First-principles data

Formula; Space group; Theory; Cell volume [Å³]; Number of formula units Z; Volume per atom [Å³]
SiIn; I4̄m2; DFT-PBEsol; 82.01; 2; 20.50